Computed values

CrTa2S6 in C2/m, #12 was studied in r2SCAN+rVV10, where its energy above hull (E_hull) equals 10 meV per atom, its atomisation energy per atom equals 5.44 eV atom⁻¹, its electronic DOS g(EF) equals 0.26 per eV per atom, its γ_bare equals 5.49 mJ/(mol K²), its calculated density equals 5.64 g cm⁻³ and its ΔHf (incl. SOC) equals -1.112 eV atom⁻¹.

Within r²SCAN, ZrTi2Ge in Cmcm is found to have an energy above hull (E_hull) of 4 meV per atom, an atomisation energy per atom of 5.35 eV atom⁻¹, an electronic DOS g(EF) of 0.69 per eV per atom, a γ_bare of 6.48 mJ/(mol K²) and a calculated density of 5.97 g cm⁻³.

Within r²SCAN, CaRhGa in Pnma is found to have an energy above hull (E_hull) of 34 meV per atom, an atomisation energy per atom of 4.18 eV atom⁻¹, an electronic DOS g(EF) of 0.41 per eV per atom, a γ_bare of 2.88 mJ/(mol K²) and a calculated density of 6.12 g cm⁻³.

Ba3NSe in C2/c was studied in r2SCAN+rVV10, where its energy above hull (E_hull) equals 110 meV per atom, its atomisation energy per atom equals 4.07 eV atom⁻¹, its electronic DOS g(EF) equals 0.04 per eV per atom, its γ_bare equals 0.50 mJ/(mol K²) and its calculated density equals 4.68 g cm⁻³.

Sr3In4Ga2 in C2/m, #12 was studied in r²SCAN, where its energy above hull (E_hull) equals 74 meV per atom, its atomisation energy per atom equals 2.84 eV atom⁻¹, its electronic DOS g(EF) equals 0.33 per eV per atom, its γ_bare equals 7.02 mJ/(mol K²) and its calculated density equals 5.53 g cm⁻³.

Pd4SnSb in C2/m was studied in r²SCAN, where its energy above hull (E_hull) equals 63 meV per atom, its atomisation energy per atom equals 4.13 eV atom⁻¹, its electronic DOS g(EF) equals 0.43 per eV per atom, its γ_bare equals 6.12 mJ/(mol K²), its calculated density equals 10.4 g cm⁻³ and its ΔHf (incl. SOC) equals -0.416 eV atom⁻¹.

Within r²SCAN, Y3Rh8Sn in R3m is found to have an energy above hull (E_hull) of 45 meV per atom, an atomisation energy per atom of 5.56 eV atom⁻¹, an electronic DOS g(EF) of 0.71 per eV per atom, a γ_bare of 20.0 mJ/(mol K²), a calculated density of 9.65 g cm⁻³ and a ΔHf (incl. SOC) of -0.633 eV atom⁻¹.

Y3CuN in Cmcm, #63 was studied in r²SCAN, where its energy above hull (E_hull) equals 64 meV per atom, its atomisation energy per atom equals 5.03 eV atom⁻¹, its electronic DOS g(EF) equals 0.48 per eV per atom, its γ_bare equals 5.70 mJ/(mol K²) and its calculated density equals 5.50 g cm⁻³.

Within r²SCAN, Hf6PtSb2 in P-62m is found to have an energy above hull (E_hull) of 0.0 meV per atom, an atomisation energy per atom of 6.13 eV atom⁻¹, an electronic DOS g(EF) of 0.49 per eV per atom, a γ_bare of 10.35 mJ/(mol K²), a calculated density of 13.16 g cm⁻³ and a ΔHf (incl. SOC) of -0.694 eV atom⁻¹.

Within r²SCAN, BaIn2Sn3 in P6/mmm, #191 is found to have an energy above hull (E_hull) of 173 meV per atom, an atomisation energy per atom of 2.98 eV atom⁻¹, an electronic DOS g(EF) of 0.50 per eV per atom, a γ_bare of 7.08 mJ/(mol K²), a calculated density of 6.37 g cm⁻³ and a ΔHf (incl. SOC) of -0.214 eV atom⁻¹.

Within r²SCAN, LaAu2In in P63/mmc is found to have an energy above hull (E_hull) of 12 meV per atom, an atomisation energy per atom of 4.07 eV atom⁻¹, an electronic DOS g(EF) of 0.55 per eV per atom, a γ_bare of 5.16 mJ/(mol K²), a calculated density of 11.27 g cm⁻³ and a ΔHf (incl. SOC) of -0.786 eV atom⁻¹.

Ca2LaCu2Ge2 in R-3m, #166 was studied in r2SCAN+rVV10, where its energy above hull (E_hull) equals 70 meV per atom, its atomisation energy per atom equals 4.14 eV atom⁻¹, its electronic DOS g(EF) equals 0.61 per eV per atom, its γ_bare equals 10.01 mJ/(mol K²) and its calculated density equals 4.62 g cm⁻³.